Formula	Space group	Functional	Result
SrGaGe3	P21/m	DFT (r2SCAN)	imaginary part of the dielectric constant due to interband transitions at 0.5 eV 3.9; imaginary part of the dielectric constant due to interband transitions at 0.75 eV 9.5; imaginary part of the dielectric constant due to interband transitions at 1 eV 11; imaginary part of the dielectric constant due to interband transitions at 1.25 eV 13; imaginary part of the dielectric constant due to interband transitions at 1.5 eV 17; imaginary part of the dielectric constant due to interband transitions at 2 eV 17
CuLa2Ni4Sb3	P-4m2	DFT (r2SCAN)	imaginary part of the dielectric constant due to interband transitions at 3 eV 8.6; imaginary part of the dielectric constant due to interband transitions at 5 eV 8.5